DFT results

crystal & symmetry & method & remark & result \\
\hline
C1 Sc1 & C2/c, no. 15 & PBEsol & - & unit cell volume (Z = 20) 496.4 Å³ \\
Al2 Hf2 Ir2 Mn1 Ni1 & P-4m2, no. 115 & r²SCAN & - & unit cell volume 117.9 Å³; number of atoms in the cell 8; volume per atom 14.74 Å³ \\
Be1 Cd5 S4 Te2 & P3m1, no. 156 & PBEsol & - & unit cell volume (12 atoms) 309.4 Å³ \\
Ga2AlAs3 & P31m & PET-MAD-S 1.6 (machine-learned potential) & - & unit cell volume 274.5 Å³; number of formula units Z 2 \\
Lu2 Sb1 Te1 & C2/m, no. 12 & PET-OMAD-S (machine-learned potential) & doubtful: it relaxed to a cell whose proportions differ from the given one's by over 8% & unit cell volume 219.4 Å³; number of atoms in the cell 8; volume per atom 27.42 Å³ \\
Cd2 N3 Ta1 & Cmc2_1, no. 36 & r²SCAN & - & unit cell volume 372.2 Å³; number of atoms in the cell 24 \\
Bi3 Cu1 Sn2 & Imm2, no. 44 & r2SCAN+rVV10 & - & unit cell volume (Z = 2) 410.9 Å³ \\
Au1 Ca6 Ga5 & Cmmm, no. 65 & r²SCAN & - & unit cell volume 579.6 Å³; number of atoms in the cell 24; volume per atom 24.15 Å³ \\
Ga1 Pt2 Sb1 & Pmn2_1, no. 31 & PET-OMat-S (machine-learned potential) & - & unit cell volume (8 atoms) 147.4 Å³; volume per atom 18.43 Å³ \\
Be2 Ir1 Nd1 Pt2 & Cccm, no. 66 & r2SCAN+rVV10 & - & unit cell volume (Z = 4) 359.3 Å³; volume per atom 14.97 Å³ \\
R-phase NiTi & P-3, no. 147 & HSE06 & - & unit cell volume 240.5 Å³; number of atoms in the cell 18 \\
CuIn2SnBi & P3m1 & HSE06 & - & unit cell volume (Z = 1) 129.3 Å³ \\